Simulation summary

r2SCAN+U gives Li2CoGeO4 (Pc) a cell volume V (Z = 2) of 173.9 Å³.

rev-vdW-DF2 predicts that alpha-GeSe (Pnma) has a cell volume V (8 atoms) of 187.6 Å³.

r2SCAN+rVV10 predicts that HNaO2Sr (P4/nmm, no. 129) has a cell volume V of 138.4 Å³, a number of formula units Z of 2 and a volume per atom of 13.84 Å³.

PBE+D3(BJ) gives S3SeSn2 (P3m1, no. 156) a cell volume V of 139.9 Å³, a number of formula units Z of 1 and a volume per atom of 23.32 Å³.

MS-PBEl gives AlLiO8S2 (C2/m, no. 12) (remark: doubtful: it relaxed to a cell whose proportions differ from the given one's by over 8%) a cell volume V of 287.7 Å³, a number of atoms in the cell of 24 and a volume per atom of 11.99 Å³.

r2SCAN+rVV10 gives BiIn2LaTe4 (P2/m, no. 10) a cell volume V of 279.0 Å³ and a number of atoms in the cell of 8.

r2SCAN meta-GGA predicts that LiBePO4 (Pna21) has a cell volume V (Z = 4) of 278.9 Å³ and a volume per atom of 9.960 Å³.

DFT (PBE) predicts that GeMn2Pd5 (P4/mmm, no. 123) has a cell volume V of 120.2 Å³, a number of formula units Z of 1 and a volume per atom of 15.03 Å³.

HSE06 hybrid DFT gives AsBaCaCu2P (C2/m, no. 12) a cell volume V of 521.6 Å³, a number of atoms in the cell of 24 and a volume per atom of 21.73 Å³.

DFT (PBE) gives Cl2CsNa (Fddd, no. 70) a cell volume V of 2338 Å³, a number of formula units Z of 16 and a volume per atom of 36.53 Å³.

r2SCAN meta-GGA gives Zn2LaAuTe4 (P2/m) a cell volume V (8 atoms) of 223.3 Å³.

r2SCAN meta-GGA gives BiO3Ti (R-3c, no. 167) a cell volume V (hexagonal axes) of 363.0 Å³ and a number of formula units Z of 6.

TM predicts that WPt5 (P4/mmm) has a cell volume V of 90.69 Å³ and a number of formula units Z of 1.

DFT (PBEsol) predicts that Cl6GaRu (R-3, no. 148) has a cell volume V (hexagonal axes, 24 atoms) of 483.8 Å³.

DFT (PBEsol) gives AgLiO4Sr2 (P4/mmm, no. 123) a cell volume V (Z = 1) of 109.2 Å³.

r2SCAN meta-GGA predicts that Fe3Al (R-3m) has a cell volume V (hexagonal axes) of 290.4 Å³ and a number of formula units Z of 6.

r2SCAN meta-GGA predicts that CrNb9O6 (P4mm, no. 99) has a cell volume V (Z = 1) of 221.6 Å³.

PET-OMAD-S (machine-learned potential) gives Cd7Pt3 (Im-3m, no. 229) a cell volume V (40 atoms) of 823.9 Å³.

r2SCAN meta-GGA predicts that NbV2S (Cmcm) has a cell volume V of 218.7 Å³, a number of formula units Z of 4 and a volume per atom of 13.67 Å³.

LDA+SOC gives pyrite palladium diselenide a cell volume V of 227.0 Å³ and a number of atoms in the cell of 12.

r2SCAN meta-GGA gives Al6Ta3W2 (Cmmm, no. 65) a cell volume V (Z = 2) of 348.9 Å³.

PET-OMAD-S (machine-learned potential) predicts that Nb2SiC (P4/mmm) has a cell volume V (Z = 1) of 55.35 Å³ and a volume per atom of 13.84 Å³.

r2SCAN meta-GGA gives Cu6S5Se (Cm, no. 8) a cell volume V (Z = 2) of 412.0 Å³.

rev-vdW-DF2 predicts that SnGeBi4S8 (C2/m) has a cell volume V of 701.2 Å³ and a number of formula units Z of 2.

r2SCANh predicts that SrZr5O11 (P21/c) has a cell volume V of 989.4 Å³ and a number of atoms in the cell of 68.

r2SCAN meta-GGA gives BaSr3Mg4 (P4/mmm) a cell volume V of 305.0 Å³ and a number of formula units Z of 1.

r2SCAN+rVV10 predicts that CsO3RbTe (P-3m1, no. 164) has a cell volume V of 282.4 Å³, a number of atoms in the cell of 12 and a volume per atom of 23.53 Å³.

DFT (PBE) predicts that Ge5NdSiV6 (Cmcm, no. 63) has a cell volume V (Z = 4) of 816.9 Å³.

r2SCAN meta-GGA predicts that ReAlSi (P4/nmm) has a cell volume V (Z = 2) of 80.88 Å³.

r2SCAN meta-GGA predicts that Fe3PdB (Pm-3m) has a cell volume V of 60.25 Å³ and a number of atoms in the cell of 5.

r2SCAN meta-GGA predicts that Sn7Ir3O20 (Cmmm) has a cell volume V of 703.8 Å³ and a number of formula units Z of 2.

r2SCAN+D3(BJ) gives hexagonal cadmium telluride (P6_3mc, no. 186) a cell volume V (Z = 2) of 138.5 Å³.